triclinic La₃AuS₆ (P1̄, no. 2) by r²SCAN+rVV10 => ∂Eg/∂p 28.0 meV/GPa, calculated volumetric deformation potential of the energy gap -1.58 eV, calculated aV (lowest direct gap) -0.95 eV, bulk modulus under hydrostatic loading 56.3 GPa
triclinic Ca₂FeAl₂Si₄BO₁₆ (P1̄, no. 2) by r²SCAN+U => ∂Eg/∂p 9.8 meV/GPa, calculated volumetric deformation potential of the energy gap -1.23 eV, calculated aV (lowest direct gap) -1.45 eV, log-log slope of magnetic moment versus volume 0.01, bulk modulus under hydrostatic loading 125 GPa